Simulation summary

Compound  Symmetry  Functional  Remark  Static dielectric constant ε_0
ordered Mg0.25Cd0.25Zn0.5O  Cmmm  PBEsol  doubtful  27.4
RbVBr3  P63/mmc  r2SCAN+U+rVV10 and HSE06  -  7.5
ordered FrCs0.5K1.5I3  C2/m  r2SCAN  -  5.2
CaNb2O4  Pbcm  PBE0  -  11.3